Within r2SCAN+rVV10, Cu2NaRb3Cl8 (C2/m) is found to have a ΔHf of -1.60 eV atom⁻¹. Within r2SCAN+U, Rb2NpI4Cl2 (C2/m) is found to have a ΔHf of -1.69 eV atom⁻¹. AuSe2 (Pma2) was studied in r²SCAN, where its ΔHf equals -0.05 eV atom⁻¹. Within r2SCAN+U, Pb2MnO4 (P-421c) is found to have a ΔHf of -1.59 eV atom⁻¹.